First-principles data

| Crystal | Space group | Case | Theory | Work function φ [eV] |
|---|---|---|---|---|
| Sr-Pd-In compound SrPd3In2 | No. 191 | (30-31) surface | r²SCAN+rVV10 | 3.80 |
| Ta2Nb9 | C2/m | (001) surface, 18.6 Å film | PBEsol | 3.93 |
| (100) D0a NbNi3 surface | - | terminated by NbNi3 over NbNi3 | r²SCAN | 4.77 |
| Pd2Ag5Au2 | P-1 | (110) surface | r²SCAN | 4.70 |
| scandium nickel germanide (Sc3Ni4Ge4) | No. 71 | (100) surface, terminated by Sc3Ni4Ge4 over Sc3Ni4Ge4 | r²SCAN | 4.31 |
| hexagonal SrNiO3 | P63/mmc | (10-12) surface, ending in 2 O over SrO | r²SCAN+U | 5.33 |
| yttrium aluminum carbide (Y5Al3C4) | No. 127 | (210) surface, terminated by Al (out of AlC) over Y (out of Y3Al), C (out of AlC) and C | r²SCAN | 3.58 |
| Ta-Mo-Ir compound Ta6MoIr | No. 139 | (101) surface, terminated by Ta over Ir | r²SCAN | 3.97 |
| Sc-Nb-Tc compound ScNb2Tc2 | No. 139 | (107) surface | r²SCAN | 4.13 |
| calcium manganese iron germanide (CaMnFeGe2) | No. 129 | (103) surface | r²SCAN | 4.06 |
| Au-Ga compound Au4Ga3 | No. 139 | (001) surface, terminated by Ga over Au | r²SCAN | 4.48 |
| yttrium nickel germanide (YNiGe) | No. 62 | (100) surface, terminated by Y over NiGe | r²SCAN | 2.42 |
| nickel silicide (Ni2Si3) | No. 194 | (10-13) surface, terminated by Ni over NiSi | r²SCAN | 4.51 |
| SrAlGe | P-6m2 | (10-10) surface, ending in Sr over Ge | r²SCAN | 1.83 |
| iron aluminum silicide (Fe6AlSi) | No. 123 | (100) surface, terminated by 4 Fe over Fe2AlSi | r²SCAN | 4.65 |
| zirconium cobalt carbide (Zr2Co6C) | No. 225 | (311) surface | r²SCAN | 3.83 |